W$_{3}$Ta$_{3}$Al$_{2}$ (space group Pmm2) was studied in EAM (force field), where its unit cell volume equals 140.6 Å³ and its number of atoms in the cell equals 8.
MgGa$_{2}$SnAs$_{4}$ (space group I-42m) was studied in PBEsol, where its conventional cell volume equals 399.9 Å³ and its number of atoms in the cell equals 16.
Within r2SCAN, MoCoP (space group P-62m) is found to have a volume of the unit cell (Z = 3) of 107.7 Å³ and a volume per atom of 11.97 Å³.
monoclinic GaTe (space group C2/m) was studied in HSE06+D3, where its cell volume V equals 684.7 Å³ and its number of formula units Z equals 12.
Within r2SCAN, CaMg$_{2}$CdTe$_{3}$Se (space group P1) is found to have a unit cell volume of 446.5 Å³, a number of formula units Z of 2 and a volume per atom of 27.91 Å³.
TiInSn (space group P21/m) was studied in r2SCAN, where its cell volume equals 124.4 Å³ and its number of formula units Z equals 2.
Within HSE06, SrPdIn4 (space group Cmcm) is found to have a volume of the conventional unit cell of 595.7 Å³ and a number of formula units Z of 4.
HfZr$_{2}$O$_{6}$ (space group Cm) was studied in PBEsol, where its unit-cell volume equals 243.0 Å³ and its number of formula units Z equals 2.
Sc$_{3}$As$_{2}$S (space group Immm) was studied in r2SCAN, where its volume of the unit cell equals 235.4 Å³ and its number of atoms in the cell equals 12.
Within r2SCAN, In$_{4}$Al$_{2}$P$_{3}$Sb$_{2}$As (space group R3) is found to have a cell volume (hexagonal axes, Z = 3) of 974.3 Å³.
A15 Nb$_{3}$Ge (space group Pm-3n) was studied in PBEsol, where its cell volume V (Z = 2) equals 132.6 Å³.
Ba$_{3}$Bi$_{2}$O$_{6}$ (space group I4/mmm) was studied in r2SCAN, where its cell volume V equals 425.3 Å³ and its number of atoms in the cell equals 22.
Within MACE-MPA-0 (machine-learned potential), MoB (space group I4$_{1}$/amd) is found to have a cell volume V of 166.4 Å³ and a number of atoms in the cell of 16.
Within r2SCAN, CaRe2O8 (space group P213) is found to have a unit cell volume (Z = 4) of 894.1 Å³ and a volume per atom of 20.32 Å³.
CsAuH$_{2}$ (space group R-3m) was studied in PBEsol (remark: doubtful: it relaxed to a cell whose proportions differ from the given one's by over 8%), where its cell volume V (hexagonal axes) equals 328.7 Å³ and its number of formula units Z equals 3.
Within r2SCAN, SnHg$_{2}$ZnTe$_{4}$ (space group P-4m2) is found to have a unit cell volume (8 atoms) of 287.6 Å³.
Within PET-MAD-S 1.6 (machine-learned potential), Pb$_{5}$CdTe$_{6}$ (space group C2/m) is found to have a volume of the unit cell (Z = 2) of 813.3 Å³ and a volume per atom of 33.89 Å³.
Within r2SCAN, Ca2BeSi3N6 (space group P1) is found to have a unit-cell volume of 129.2 Å³ and a number of atoms in the cell of 12.
Cs4PbGe3Br12 (space group Im-3m) was studied in r²SCAN+rVV10, where its cell volume V equals 1400 Å³ and its number of formula units Z equals 2.
rock-salt CuO was studied in PBEsol, where its unit cell volume (8 atoms) equals 72.90 Å³.
Au$_{3}$InBi (space group P2$_{1}$/m) was studied in r2SCAN, where its unit cell volume (10 atoms) equals 221.3 Å³.
Within r2SCAN, Mg$_{2}$WRh$_{3}$ (space group P4/mmm) is found to have a volume of the conventional unit cell (Z = 1) of 87.86 Å³.
Within PBEsol, MoTi₅CN₅ (space group P3m1, No. 156) is found to have a unit cell volume (Z = 1) of 113.7 Å³ and a volume per atom of 9.473 Å³.
Bi₂TeSSe (space group Pm, No. 6) was studied in PBE+D3(BJ), where its cell volume V equals 289.0 Å³ and its number of atoms in the cell equals 10.
Cd$_{4}$LaY (space group F-43m) was studied in WC, where its volume of the conventional unit cell equals 574.5 Å³ and its number of formula units Z equals 4.
Within r2SCAN, Ge$_{3}$Se$_{4}$ (space group C2/m) is found to have a unit cell volume of 321.6 Å³ and a number of atoms in the cell of 14.
Y$_{6}$Bi$_{17}$TiO$_{36}$ (space group P1) was studied in r2SCAN, where its unit cell volume equals 1026 Å³, its number of formula units Z equals 1 and its volume per atom equals 17.10 Å³.
NaMnPO4 (space group Cmcm) was studied in r²SCAN+U, where its cell volume V equals 318.9 Å³ and its number of atoms in the cell equals 28.
Within r2SCAN, CuNi$_{4}$Se$_{8}$ (space group F-43m) is found to have a unit cell volume (52 atoms) of 996.3 Å³.
MgHgZn$_{3}$S$_{5}$ (space group R3m) was studied in LDA, where its unit cell volume (hexagonal axes) equals 625.5 Å³ and its number of atoms in the cell equals 30.
Within vdW-DF-cx, cubic Laves phase YbAl$_{2}$ is found to have a unit cell volume of 475.9 Å³ and a number of formula units Z of 8.
Li$_{2}$Pb$_{2}$S$_{3}$ (space group C2/m) was studied in r²SCAN+rVV10, where its volume of the conventional unit cell equals 312.4 Å³ and its number of atoms in the cell equals 14.